Computed values

Q: What does AM05 give for inverse Heusler Fe2CoGa?
A: The conventional cell volume is 178.6 Å³, the number of formula units Z is 4 and the volume per atom is 11.16 Å³.